Q: What does r²SCAN+rVV10 give for Mg2Al2Te2Se3 (P-3m1) (at 600 K)?
A: The cubic forces at classical thermal displacements percent of harmonic is 28, the four phonon percent of heat carrying phonons scattering is 17 and the tunnelling percent of conductivity is 11.

Q: What does r2SCAN give for LaSF (P63/mmc) (evaluated at temperature T = 600 K)?
A: The cubic forces at classical thermal displacements percent of harmonic is 21, the four phonon percent of heat carrying phonons scattering is 12 and the tunnelling percent of conductivity is 12.

Q: What does r2SCAN give for pyrochlore Dy2Sn2O7 (evaluated at temperature T = 300 K)?
A: The cubic forces at classical thermal displacements percent of harmonic is 14, the four phonon percent of heat carrying phonons scattering is 12 and the tunnelling percent of conductivity is 14.

Q: What does r2SCAN give for Cr2VSe4 (C2/m) (evaluated at temperature T = 300 K)?
A: The cubic forces at classical thermal displacements percent of harmonic is 18, the four phonon percent of heat carrying phonons scattering is 5 and the tunnelling percent of conductivity is 1.

Q: What does r²SCAN+U give for AlVW2O8 (P2/c) (evaluated at temperature T = 600 K)?
A: The cubic forces at classical thermal displacements percent of harmonic is 20, the four phonon percent of heat carrying phonons scattering is 6 and the tunnelling percent of conductivity is 13.

Q: What does r²SCAN+rVV10 give for InSb2S4Cl (C2/m) (at 300 K)?
A: The cubic forces at classical thermal displacements percent of harmonic is 17, the four phonon percent of heat carrying phonons scattering is 15 and the tunnelling percent of conductivity is 19.

Task: estimate the r²SCAN+rVV10 result for K3SbSe4 (R3c) (evaluated at temperature T = 300 K).
Answer: cubic forces at classical thermal displacements percent of harmonic 23, four phonon percent of heat carrying phonons scattering 32 and tunnelling percent of conductivity 48

Task: estimate the r2SCAN result for NdTm3S6 (P21/m) (evaluated at temperature T = 300 K).
Answer: cubic forces at classical thermal displacements percent of harmonic 17, four phonon percent of heat carrying phonons scattering 4 and tunnelling percent of conductivity 6

Q: What does r2SCAN give for Gd2IrO6 (P212121) (evaluated at temperature T = 300 K)?
A: The cubic forces at classical thermal displacements percent of harmonic is 16, the four phonon percent of heat carrying phonons scattering is 3 and the tunnelling percent of conductivity is 8.

Task: estimate the r2SCAN result for Sr6SnO8 (Fm-3m) (evaluated at temperature T = 600 K).
Answer: cubic forces at classical thermal displacements percent of harmonic 25, four phonon percent of heat carrying phonons scattering 11 and tunnelling percent of conductivity 16

Task: estimate the r2SCAN result for Zn3InGaO6 (R3m) (evaluated at temperature T = 600 K).
Answer: cubic forces at classical thermal displacements percent of harmonic 26, four phonon percent of heat carrying phonons scattering 14 and tunnelling percent of conductivity 4

Task: estimate the r2SCAN result for PdAl (P213) (at 300 K).
Answer: cubic forces at classical thermal displacements percent of harmonic 17, four phonon percent of heat carrying phonons scattering 4 and tunnelling percent of conductivity 1

Task: estimate the r2SCAN result for RbSmP4O12 (C2/c) (evaluated at temperature T = 300 K).
Answer: cubic forces at classical thermal displacements percent of harmonic 13, four phonon percent of heat carrying phonons scattering 16 and tunnelling percent of conductivity 25

Q: What does r2SCAN give for Cr4GeSe8 (F-43m) (at 300 K)?
A: The cubic forces at classical thermal displacements percent of harmonic is 18, the four phonon percent of heat carrying phonons scattering is 4 and the tunnelling percent of conductivity is 2.

Task: estimate the r²SCAN+rVV10 result for Sr4BiNTe (I4mm) (evaluated at temperature T = 300 K).
Answer: cubic forces at classical thermal displacements percent of harmonic 17, four phonon percent of heat carrying phonons scattering 13 and tunnelling percent of conductivity 5

Task: estimate the r²SCAN+rVV10 result for Zn3(AsO4)2·8H2O (C2/m) (at 300 K).
Answer: cubic forces at classical thermal displacements percent of harmonic 18

Q: What does r²SCAN+U give for NiPtO4 (Cmmm) (evaluated at temperature T = 300 K)?
A: The cubic forces at classical thermal displacements percent of harmonic is 13, the four phonon percent of heat carrying phonons scattering is 5 and the tunnelling percent of conductivity is 0.00.

Task: estimate the r²SCAN+U result for Rb2FeF5 (Pnma) (evaluated at temperature T = 300 K).
Answer: cubic forces at classical thermal displacements percent of harmonic 25, four phonon percent of heat carrying phonons scattering 15 and tunnelling percent of conductivity 36

Q: What does r²SCAN+rVV10 give for BaLa2MnSe5 (I4/mcm) (at 600 K)?
A: The cubic forces at classical thermal displacements percent of harmonic is 27, the four phonon percent of heat carrying phonons scattering is 22 and the tunnelling percent of conductivity is 40.

Q: What does r2SCAN give for BeZnGe2As4 (I-4) (at 300 K)?
A: The cubic forces at classical thermal displacements percent of harmonic is 16, the four phonon percent of heat carrying phonons scattering is 7 and the tunnelling percent of conductivity is 0.00.

Q: What does r²SCAN+rVV10 give for TcO3F (P21/c) (evaluated at temperature T = 300 K)?
A: The cubic forces at classical thermal displacements percent of harmonic is 13.

Task: estimate the r²SCAN+rVV10 result for SrGe2P2 (R-3m) (evaluated at temperature T = 300 K).
Answer: cubic forces at classical thermal displacements percent of harmonic 20, four phonon percent of heat carrying phonons scattering 12 and tunnelling percent of conductivity 2

Task: estimate the r2SCAN result for CaGeSiO5 (C2/c) (evaluated at temperature T = 300 K).
Answer: cubic forces at classical thermal displacements percent of harmonic 13, four phonon percent of heat carrying phonons scattering 8 and tunnelling percent of conductivity 7